DFT results

Formula	Space group	Functional	Magnetic moment [μB per formula unit]
HgLiSeBr	Pmm2	HSE06	0.00